Calculated properties

SrCaCoMoO6 (space group I-4) was studied in r2SCAN meta-GGA, where its cell volume equals 237.1 Å³ and its number of atoms in the cell equals 20.